## BiScS₃ (space group P2₁/m, no. 11), missing Bi atom (VBi)
HSE results
(+1/−1) charge transition level above the VBM: 0.79 eV
(+1/−1) charge transition level below the CBM: 1.02 eV
(−1/−3) charge transition level above the VBM: 1.03 eV
(−1/−3) charge transition level below the CBM: 0.78 eV

## MgCd7Te8 (space group F-43m), Dy on Cd's site, site 4b at 0.5 0.5 0.5
HSE results
remark: further charges may be stable; 4f levels left out
(+1/0) charge transition level above the VBM: 1.74 eV
(+1/0) charge transition level below the CBM: 0.02 eV

## Zn2SiO4-III (space group Pnma), Al on Zn's site
HSE results
remark: further charges may be stable
(+1/0) charge transition level above the VBM: 4.58 eV
(+1/0) charge transition level below the CBM: 0.12 eV

## BaTi4O9 (space group Pmmn), Cl on O's site, site 4e at 0.25 0.6 0.94
DD-RSH-CAM results
remark: further charges may be stable
(+1/0) charge transition level above the VBM: 4.02 eV
(+1/0) charge transition level below the CBM: 1.66 eV

## La₄Zr₃O₁₂ (space group P1, no. 1), missing O atom (VO), site 1a at 0.66 0.49 0.18
DD-RSH-CAM results
(−1/−2) charge transition level above the VBM: 6.22 eV
(−1/−2) charge transition level below the CBM: 0.35 eV

## monoclinic HfO2 (space group P21/c), In on Hf's site next to interstitial F
r²SCAN results
remark: In_Hf–F_i(0) can rearrange into a lower defect; the host may rearrange around In_Hf–F_i(0); In_Hf–F_i can rearrange into a lower defect
(0/−2) charge transition level above the VBM: 1.00 eV

## Hf3SiO8 (space group I-42m), F on O's site, site 8i at 0.19 0.19 0.16
r2SCAN with HSE06 band edges results
remark: further charges may be stable
(+1/0) charge transition level above the VBM: 5.43 eV
(+1/0) charge transition level below the CBM: 0.88 eV

## scheelite-type rubidium metaperiodate, F on the O site (FO)
DD-RSH-CAM results
(+1/−1) charge transition level above the VBM: 4.61 eV
(+1/−1) charge transition level below the CBM: 3.16 eV

## Mg₃ZnSe₄ (space group P4̄3m, no. 215), Er on the Zn site (ErZn)
HSE results
remark: 4f levels left out
(+1/0) charge transition level above the VBM: 3.20 eV
(+1/0) charge transition level below the CBM: 0.05 eV

## AgCuCdSiS4 (space group I-4), Ag vacancy
r2SCAN with HSE06 band edges results
(0/−1) charge transition level above the VBM: 0.15 eV
(0/−1) charge transition level below the CBM: 1.97 eV

## Sr₂GeO₄ (strontium orthogermanate) (space group P2₁/c, no. 14), F on the O site (FO), site 4e at 0.14 0.17 0.14
HSE results
(+1/−1) charge transition level above the VBM: 3.92 eV
(+1/−1) charge transition level below the CBM: 1.60 eV

## K2ZrSi3O9 (space group P63/m), interstitial H
HSE results
(+1/−1) charge transition level above the VBM: 4.54 eV
(+1/−1) charge transition level below the CBM: 2.14 eV

## MgCdTe2 (space group P3m1), Mg vacancy
r2SCAN+rVV10 with HSE06 band edges results
(−1/−2) charge transition level above the VBM: 1.05 eV
(−1/−2) charge transition level below the CBM: 1.17 eV

## ZnGa₂Se₄ (zinc selenogallate) (space group P4̄2m, no. 111), H interstitial (Hᵢ)
r2SCAN with HSE06 band edges results
(+1/−1) charge transition level above the VBM: 1.79 eV
(+1/−1) charge transition level below the CBM: 0.38 eV

## magnesium aluminium oxide spinel (space group Fd3̄m, no. 227), vanadium on the Mg site
HSE results
(+3/+2) charge transition level above the VBM: 1.32 eV
(+3/+2) charge transition level below the CBM: 5.86 eV
(+2/+1) charge transition level above the VBM: 2.01 eV
(+2/+1) charge transition level below the CBM: 5.16 eV
(+1/0) charge transition level above the VBM: 5.03 eV
(+1/0) charge transition level below the CBM: 2.14 eV

## AgTaO₃ (silver tantalate) (space group R3̄c, no. 167), vanadium on the Ta site
HSE results
(0/−1) charge transition level above the VBM: 1.35 eV
(0/−1) charge transition level below the CBM: 2.02 eV
(−1/−2) charge transition level above the VBM: 1.87 eV
(−1/−2) charge transition level below the CBM: 1.50 eV
(−2/−3) charge transition level above the VBM: 3.28 eV
(−2/−3) charge transition level below the CBM: 0.10 eV